Simulation summary

With DFT (r2SCAN), we obtain for hexagonal Nb5Ge3C (P63/mcm) an unscreened free-carrier plasma energy ħω_p of 2.76 eV, a minimum unscreened plasma energy over polarizations of 2.45 eV, a first (lowest) plasmon energy of 20.45 eV, a solar energy absorption of an opaque layer of 43 %, a fraction of daylight transmitted by a 10-nm-thick film of 23 % and a hyperbolic window width of 0.00 eV.
Calculations on Cu3AgAu4 (Pmma) with DFT (r2SCAN) yield an unscreened free-carrier plasma energy ħω_p of 7.77 eV, a minimum unscreened plasma energy over polarizations of 7.65 eV, a −ε1/ε2 at 633 nm of 1.2, a solar energy absorption of an opaque layer of 22 %, a fraction of daylight transmitted by a 10-nm-thick film of 39 % and a hyperbolic window width of 0.00 eV.
Calculations on La2ScPd3Al4 (P-4m2) with DFT (r2SCAN) yield an unscreened free-carrier plasma energy ħω_p of 3.64 eV, a minimum unscreened plasma energy over polarizations of 1.77 eV, a first (lowest) plasmon energy of 12.94 eV, a −ε1/ε2 at 633 nm of 0.53, a solar energy absorption of an opaque layer of 38 % and a fraction of daylight transmitted by a 10-nm-thick film of 35 %.
Calculations on orthorhombic SnInPd (Fmmm) with DFT (r2SCAN) yield an unscreened free-carrier plasma energy ħω_p of 6.41 eV, a minimum unscreened plasma energy over polarizations of 5.83 eV, a first (lowest) plasmon energy of 12.48 eV, a −ε1/ε2 at 633 nm of 0.42, a solar energy absorption of an opaque layer of 29 % and a fraction of daylight transmitted by a 10-nm-thick film of 17 %.
Calculations on tetragonal Cu3PdLa2Ge4 (P-4m2) with DFT (r2SCAN) yield an unscreened free-carrier plasma energy ħω_p of 4.29 eV, a minimum unscreened plasma energy over polarizations of 3.49 eV, a first (lowest) plasmon energy of 14.46 eV, a solar energy absorption of an opaque layer of 41 %, a fraction of daylight transmitted by a 10-nm-thick film of 27 % and a hyperbolic window width of 0.00 eV.
With DFT (r2SCAN), we obtain for monoclinic Nb8TaTi2 (C2/m) an unscreened free-carrier plasma energy ħω_p of 4.58 eV, a minimum unscreened plasma energy over polarizations of 4.48 eV, a first (lowest) plasmon energy of 10.87 eV, a −ε1/ε2 at 633 nm of 0.39, a solar energy absorption of an opaque layer of 31 % and a fraction of daylight transmitted by a 10-nm-thick film of 26 %.
With DFT (r2SCAN), we obtain for tetragonal CuMn2Sb3 (P-4m2) an unscreened free-carrier plasma energy ħω_p of 4.87 eV, a minimum unscreened plasma energy over polarizations of 3.67 eV, a first (lowest) plasmon energy of 16.36 eV, a −ε1/ε2 at 633 nm of 0.33, a solar energy absorption of an opaque layer of 36 % and a fraction of daylight transmitted by a 10-nm-thick film of 22 %.
With DFT (r2SCAN), we obtain for tetragonal Al4Ni3Mn (P4/mmm) an unscreened free-carrier plasma energy ħω_p of 5.02 eV, a minimum unscreened plasma energy over polarizations of 4.55 eV, a first (lowest) plasmon energy of 18.27 eV, a −ε1/ε2 at 633 nm of 0.16, a solar energy absorption of an opaque layer of 39 % and a fraction of daylight transmitted by a 10-nm-thick film of 39 %.
With DFT (r2SCAN), we obtain for cubic SnRhRuTi (F-43m) an unscreened free-carrier plasma energy ħω_p of 2.29 eV, a first (lowest) plasmon energy of 9.20 eV, a solar energy absorption of an opaque layer of 51 %, a fraction of daylight transmitted by a 10-nm-thick film of 18 % and an avg. Im ε_inter for λ from 800 to 2500 nm of 17.
Calculations on orthorhombic Rh2CrTi3 (Cmmm) with DFT (r2SCAN) yield an unscreened free-carrier plasma energy ħω_p of 3.45 eV, a minimum unscreened plasma energy over polarizations of 2.95 eV, a first (lowest) plasmon energy of 10.43 eV, a −ε1/ε2 at 633 nm of 0.08, a solar energy absorption of an opaque layer of 39 % and a fraction of daylight transmitted by a 10-nm-thick film of 15 %.
Calculations on UAsS (P4/nmm) with DFT (r2SCAN) yield an unscreened free-carrier plasma energy ħω_p of 4.13 eV, a minimum unscreened plasma energy over polarizations of 0.76 eV, a first (lowest) plasmon energy of 17.97 eV, a solar energy absorption of an opaque layer of 50 % and a hyperbolic window width of 0.26 eV.
With DFT (r2SCAN), we obtain for tetragonal Mo3Ta4 (I4/mmm) an unscreened free-carrier plasma energy ħω_p of 7.16 eV, a minimum unscreened plasma energy over polarizations of 6.39 eV, a first (lowest) plasmon energy of 14.71 eV, a solar energy absorption of an opaque layer of 35 %, a fraction of daylight transmitted by a 10-nm-thick film of 20 % and a hyperbolic window width of 0.00 eV.
With DFT (r2SCAN), we obtain for cubic Zn4Cu4Ca3 (I-43m) an unscreened free-carrier plasma energy ħω_p of 3.63 eV, a first (lowest) plasmon energy of 10.92 eV, a −ε1/ε2 at 633 nm of 1.4, a solar energy absorption of an opaque layer of 28 %, a fraction of daylight transmitted by a 10-nm-thick film of 44 % and an avg. Im ε_inter for λ from 800 to 2500 nm of 58.
Calculations on orthorhombic Rh5BaP2 (Immm) with DFT (r2SCAN) yield an unscreened free-carrier plasma energy ħω_p of 3.55 eV, a minimum unscreened plasma energy over polarizations of 3.11 eV, a first (lowest) plasmon energy of 16.79 eV, a −ε1/ε2 at 633 nm of 0.06, a solar energy absorption of an opaque layer of 41 % and a fraction of daylight transmitted by a 10-nm-thick film of 22 %.
Calculations on monoclinic Zn4AuAg (C2/m) with DFT (r2SCAN) yield an unscreened free-carrier plasma energy ħω_p of 8.70 eV, a minimum unscreened plasma energy over polarizations of 8.62 eV, a first (lowest) plasmon energy of 10.40 eV, a −ε1/ε2 at 633 nm of 1.0, a solar energy absorption of an opaque layer of 21 % and a fraction of daylight transmitted by a 10-nm-thick film of 19 %.
Calculations on MoPd5Au4 (P4/mmm) with DFT (r2SCAN) yield an unscreened free-carrier plasma energy ħω_p of 5.65 eV, a minimum unscreened plasma energy over polarizations of 4.01 eV, a first (lowest) plasmon energy of 22.53 eV, a −ε1/ε2 at 633 nm of 0.49, a solar energy absorption of an opaque layer of 32 % and a fraction of daylight transmitted by a 10-nm-thick film of 24 %.
Calculations on tetragonal Ni9FeV2 (P4/mmm) with DFT (r2SCAN) yield an unscreened free-carrier plasma energy ħω_p of 2.59 eV, a minimum unscreened plasma energy over polarizations of 2.09 eV, a first (lowest) plasmon energy of 11.94 eV, a −ε1/ε2 at 633 nm of 0.15, a solar energy absorption of an opaque layer of 32 % and a fraction of daylight transmitted by a 10-nm-thick film of 10 %.
Calculations on cubic Sr3GeN (Pm-3m) with r²SCAN+rVV10 yield an unscreened free-carrier plasma energy ħω_p of 2.34 eV, a first (lowest) plasmon energy of 6.69 eV, a solar energy absorption of an opaque layer of 71 %, a fraction of daylight transmitted by a 10-nm-thick film of 75 % and an avg. Im ε_inter for λ from 800 to 2500 nm of 8.9.
Calculations on cubic Bi4AuPt2 (Fd-3m) with r²SCAN+rVV10 yield an unscreened free-carrier plasma energy ħω_p of 3.43 eV, a first (lowest) plasmon energy of 10.59 eV, a solar energy absorption of an opaque layer of 42 %, a fraction of daylight transmitted by a 10-nm-thick film of 16 % and an avg. Im ε_inter for λ from 800 to 2500 nm of 33.
With DFT (r2SCAN), we obtain for monoclinic NbTiSc2N4 (P2/m) an unscreened free-carrier plasma energy ħω_p of 5.67 eV, a minimum unscreened plasma energy over polarizations of 4.86 eV, a first (lowest) plasmon energy of 13.90 eV, a −ε1/ε2 at 633 nm of 1.3, a solar energy absorption of an opaque layer of 36 % and a fraction of daylight transmitted by a 10-nm-thick film of 63 %.
Calculations on hexagonal GaAg2Ba (P63/mmc) with DFT (r2SCAN) yield an unscreened free-carrier plasma energy ħω_p of 4.97 eV, a minimum unscreened plasma energy over polarizations of 1.92 eV, a first (lowest) plasmon energy of 2.94 eV, an extent of the optically clear region above the plasmon energy of 0.00 eV, a −ε1/ε2 at 633 nm of 0.55 and a solar energy absorption of an opaque layer of 36 %.
Calculations on Ba2AgGa4Al3 (P-4m2) with DFT (r2SCAN) yield an unscreened free-carrier plasma energy ħω_p of 4.16 eV, a minimum unscreened plasma energy over polarizations of 3.15 eV, a first (lowest) plasmon energy of 11.81 eV, a solar energy absorption of an opaque layer of 40 %, a fraction of daylight transmitted by a 10-nm-thick film of 19 % and a hyperbolic window width of 0.00 eV.
With DFT (r2SCAN), we obtain for tetragonal IrNi2Ta2 (P4/mbm) an unscreened free-carrier plasma energy ħω_p of 3.45 eV, a minimum unscreened plasma energy over polarizations of 2.53 eV, a first (lowest) plasmon energy of 20.51 eV, a solar energy absorption of an opaque layer of 46 %, a fraction of daylight transmitted by a 10-nm-thick film of 20 % and a hyperbolic window width of 0.00 eV.
With DFT (r2SCAN), we obtain for triclinic Ir2Ba2As2N (P-1) an unscreened free-carrier plasma energy ħω_p of 3.06 eV, a minimum unscreened plasma energy over polarizations of 1.62 eV, a first (lowest) plasmon energy of 12.59 eV, a solar energy absorption of an opaque layer of 55 %, a fraction of daylight transmitted by a 10-nm-thick film of 45 % and a hyperbolic window width of 0.00 eV.
Calculations on rhombohedral Cu4RbP2 (R-3m) with DFT (r2SCAN) yield an unscreened free-carrier plasma energy ħω_p of 3.99 eV, a minimum unscreened plasma energy over polarizations of 0.22 eV, a first (lowest) plasmon energy of 1.43 eV, an extent of the optically clear region above the plasmon energy of 0.00 eV, a solar energy absorption of an opaque layer of 57 % and a fraction of daylight transmitted by a 10-nm-thick film of 40 %.
With DFT (r2SCAN), we obtain for ErNiGa (Pnma) an unscreened free-carrier plasma energy ħω_p of 3.66 eV, a minimum unscreened plasma energy over polarizations of 2.92 eV, a first (lowest) plasmon energy of 14.49 eV, a −ε1/ε2 at 633 nm of 0.15, a solar energy absorption of an opaque layer of 40 % and a fraction of daylight transmitted by a 10-nm-thick film of 28 %.
Calculations on hexagonal GaZnZr (P-6m2) with DFT (r2SCAN) yield an unscreened free-carrier plasma energy ħω_p of 3.94 eV, a minimum unscreened plasma energy over polarizations of 3.02 eV, a first (lowest) plasmon energy of 15.86 eV, a solar energy absorption of an opaque layer of 49 %, a fraction of daylight transmitted by a 10-nm-thick film of 26 % and a hyperbolic window width of 0.00 eV.
Calculations on hexagonal Ru6ScP4 (P-6m2) with DFT (r2SCAN) yield an unscreened free-carrier plasma energy ħω_p of 3.04 eV, a minimum unscreened plasma energy over polarizations of 2.06 eV, a first (lowest) plasmon energy of 9.66 eV, a solar energy absorption of an opaque layer of 44 %, a fraction of daylight transmitted by a 10-nm-thick film of 18 % and a hyperbolic window width of 0.16 eV.
With DFT (r2SCAN), we obtain for monoclinic PtSc6As2S3 (C2/m) an unscreened free-carrier plasma energy ħω_p of 2.79 eV, a minimum unscreened plasma energy over polarizations of 2.00 eV, a first (lowest) plasmon energy of 17.57 eV, a solar energy absorption of an opaque layer of 55 %, a fraction of daylight transmitted by a 10-nm-thick film of 47 % and a hyperbolic window width of 0.00 eV.
With DFT (r2SCAN), we obtain for AuCu3-type Sn3U an unscreened free-carrier plasma energy ħω_p of 5.66 eV, a −ε1/ε2 at 633 nm of 0.43, a solar energy absorption of an opaque layer of 30 %, a fraction of daylight transmitted by a 10-nm-thick film of 17 % and an avg. Im ε_inter for λ from 800 to 2500 nm of 48.
With DFT (r2SCAN), we obtain for orthorhombic CoCrNb (Imma) an unscreened free-carrier plasma energy ħω_p of 3.42 eV, a minimum unscreened plasma energy over polarizations of 3.21 eV, a first (lowest) plasmon energy of 9.87 eV, a solar energy absorption of an opaque layer of 37 %, a fraction of daylight transmitted by a 10-nm-thick film of 12 % and a hyperbolic window width of 0.00 eV.
With DFT (r2SCAN), we obtain for rhombohedral ZnPt6Ba2Si (R-3m) an unscreened free-carrier plasma energy ħω_p of 2.69 eV, a minimum unscreened plasma energy over polarizations of 1.15 eV, a first (lowest) plasmon energy of 19.80 eV, a solar energy absorption of an opaque layer of 47 %, a fraction of daylight transmitted by a 10-nm-thick film of 25 % and a hyperbolic window width of 0.00 eV.